First-principles data

When holes in chalcopyrite SnMgAs₂ [I-42d, no. 122] is calculated with r2SCAN with spin–orbit coupling (remark: The undoped crystal's own electrons and holes change the coefficient by 10 μV/K or more up to 10¹⁸ per cm³ at 900 K, and the second set's often at heavier doping and lower temperature too. Those values hang on the gap, and on giving electrons and holes the same relaxation time. r2SCAN usually makes a gap too narrow. HSE06 gives these bands a gap of 1.25 eV), the highest power factor normalised by the relaxation time at room temperature is 8.6 ×10¹⁰ W/(m K² s), the highest power factor normalised by the relaxation time at 600 K is 30 ×10¹⁰ W/(m K² s) and the highest power factor normalised by the relaxation time at 900 K is 54 ×10¹⁰ W/(m K² s).
When C16H24Br2O8 [P-1] is calculated with r2SCAN+rVV10, the second-order elastic constant C24 is 0.7 GPa, the second-order elastic constant C25 is -5.5 GPa, the second-order elastic constant C26 is 2.0 GPa, the second-order elastic constant C34 is -1.9 GPa, the second-order elastic constant C35 is 2.1 GPa and the second-order elastic constant C36 is -4.9 GPa.
When Ti3Pd3Pt2 [Pmmm] is calculated with r2SCAN with spin–orbit coupling, the Pt orbital moment for magnetization along the a axis is -0.006 Bohr magnetons.
We ran r2SCAN meta-GGA on hexagonal Ti₆Sb₂P [P-62m, no. 189] and found that its L* is 76, its redness (a*) is 6, its CIELAB b* is 5 and its colour coordinate C* (CIELAB) is 8.